DFT results

Holes in Cd5ZnO6 in C2/m was studied in HSE06 + SOC, where its Seebeck coefficient (1e+18 cm⁻³ doping, 300 K) equals 736 μV K⁻¹, its Seebeck coefficient (1e+19 cm⁻³ doping, 300 K) equals 538 μV K⁻¹, its Seebeck coefficient (1e+20 cm⁻³ doping, 300 K) equals 344 μV K⁻¹ and its Seebeck coefficient (1e+21 cm⁻³ doping, 300 K) equals 166 μV K⁻¹.

Hole carriers in HfMgO3 in R-3, No. 148 was studied in HSE06 + SOC, where its Seebeck coefficient (1e+18 cm⁻³ doping, 300 K) equals 835 μV K⁻¹, its Seebeck coefficient (1e+19 cm⁻³ doping, 300 K) equals 637 μV K⁻¹, its Seebeck coefficient (1e+20 cm⁻³ doping, 300 K) equals 438 μV K⁻¹ and its Seebeck coefficient (1e+21 cm⁻³ doping, 300 K) equals 239 μV K⁻¹.

Hole carriers in Ag2GeTeO6 in R3, No. 146 was studied in r²SCAN + SOC (remark: The undoped crystal's own electrons and holes change the coefficient by 10 μV/K or more up to 10¹⁸ per cm³ at 600 K and up to 10¹⁹ at 900 K, and the second set's often at heavier doping and lower temperature too. Those values, of which some even have their sign reversed, hang on the gap, and on giving electrons and holes the same relaxation time. r2SCAN usually makes a gap too narrow. HSE06 gives these bands a gap of 1.97 eV), where its Seebeck coefficient (1e+18 cm⁻³ doping, 300 K) equals 747 μV K⁻¹, its Seebeck coefficient (1e+19 cm⁻³ doping, 300 K) equals 549 μV K⁻¹, its Seebeck coefficient (1e+20 cm⁻³ doping, 300 K) equals 351 μV K⁻¹ and its Seebeck coefficient (1e+21 cm⁻³ doping, 300 K) equals 160 μV K⁻¹.

Electrons in rutile SnO2 in P42/mnm was studied in HSE06 + SOC, where its Seebeck coefficient (1e+18 cm⁻³ doping, 300 K) equals -306 μV K⁻¹, its Seebeck coefficient (1e+19 cm⁻³ doping, 300 K) equals -130 μV K⁻¹ and its Seebeck coefficient (1e+20 cm⁻³ doping, 300 K) equals -34 μV K⁻¹.

Within r²SCAN + SOC, holes in LiLa2VO6 in P-1 is found to have a Seebeck coefficient (1e+18 cm⁻³ doping, 300 K) of 725 μV K⁻¹, a Seebeck coefficient (1e+19 cm⁻³ doping, 300 K) of 527 μV K⁻¹, a Seebeck coefficient (1e+20 cm⁻³ doping, 300 K) of 331 μV K⁻¹ and a Seebeck coefficient (1e+21 cm⁻³ doping, 300 K) of 149 μV K⁻¹.

Conduction electrons in Ag2SiS3 in Cc, No. 9 was studied in r²SCAN + SOC, where its Seebeck coefficient (1e+18 cm⁻³ doping, 300 K) equals -309 μV K⁻¹, its Seebeck coefficient (1e+19 cm⁻³ doping, 300 K) equals -133 μV K⁻¹ and its Seebeck coefficient (1e+20 cm⁻³ doping, 300 K) equals -36 μV K⁻¹.

Within HSE06 + SOC, holes in NaLi2AsO4 in Pmn21 (remark: The holes are so heavy that they may hop rather than move in bands, which the calculation assumes) is found to have a Seebeck coefficient (1e+18 cm⁻³ doping, 300 K) of 732 μV K⁻¹, a Seebeck coefficient (1e+19 cm⁻³ doping, 300 K) of 534 μV K⁻¹, a Seebeck coefficient (1e+20 cm⁻³ doping, 300 K) of 341 μV K⁻¹ and a Seebeck coefficient (1e+21 cm⁻³ doping, 300 K) of 172 μV K⁻¹.

Within r²SCAN + SOC, hole carriers in rhombohedral SnTe (remark: The undoped crystal's own electrons and holes change the coefficient by 10 μV/K or more up to 10¹⁸ per cm³ at 300 K, up to 10¹⁹ at 600 K and up to 10²⁰ at 900 K, and the second set's often at heavier doping and lower temperature too. Those values hang on the gap, and on giving electrons and holes the same relaxation time. r2SCAN usually makes a gap too narrow. HSE06 gives these bands a gap of 0.23 eV) is found to have a Seebeck coefficient (1e+20 cm⁻³ doping, 300 K) of 78 μV K⁻¹ and a Seebeck coefficient (1e+21 cm⁻³ doping, 300 K) of 37 μV K⁻¹.

Hole carriers in ZnO in P3m1, No. 156 was studied in r²SCAN + SOC (remark: The undoped crystal's own electrons and holes change the coefficient by 10 μV/K or more up to 10¹⁸ per cm³ at 900 K, and the second set's often at heavier doping and lower temperature too. Those values hang on the gap, and on giving electrons and holes the same relaxation time. r2SCAN usually makes a gap too narrow. HSE06 gives these bands a gap of 2.44 eV), where its Seebeck coefficient (1e+18 cm⁻³ doping, 300 K) equals 634 μV K⁻¹, its Seebeck coefficient (1e+19 cm⁻³ doping, 300 K) equals 437 μV K⁻¹, its Seebeck coefficient (1e+20 cm⁻³ doping, 300 K) equals 251 μV K⁻¹ and its Seebeck coefficient (1e+21 cm⁻³ doping, 300 K) equals 103 μV K⁻¹.

Within r²SCAN + SOC, electrons in BaAu2S2 in I41/amd is found to have a Seebeck coefficient (1e+18 cm⁻³ doping, 300 K) of -472 μV K⁻¹, a Seebeck coefficient (1e+19 cm⁻³ doping, 300 K) of -276 μV K⁻¹, a Seebeck coefficient (1e+20 cm⁻³ doping, 300 K) of -105 μV K⁻¹ and a Seebeck coefficient (1e+21 cm⁻³ doping, 300 K) of -29 μV K⁻¹.

Hole carriers in Na2O2 in P-62m, No. 189 was studied in r²SCAN + SOC, where its Seebeck coefficient (1e+18 cm⁻³ doping, 300 K) equals 715 μV K⁻¹, its Seebeck coefficient (1e+19 cm⁻³ doping, 300 K) equals 517 μV K⁻¹, its Seebeck coefficient (1e+20 cm⁻³ doping, 300 K) equals 321 μV K⁻¹ and its Seebeck coefficient (1e+21 cm⁻³ doping, 300 K) equals 140 μV K⁻¹.

Conduction electrons in PtAsP in P213, No. 198 was studied in HSE06 + SOC, where its Seebeck coefficient (1e+18 cm⁻³ doping, 300 K) equals -394 μV K⁻¹, its Seebeck coefficient (1e+19 cm⁻³ doping, 300 K) equals -207 μV K⁻¹, its Seebeck coefficient (1e+20 cm⁻³ doping, 300 K) equals -78 μV K⁻¹ and its Seebeck coefficient (1e+21 cm⁻³ doping, 300 K) equals -58 μV K⁻¹.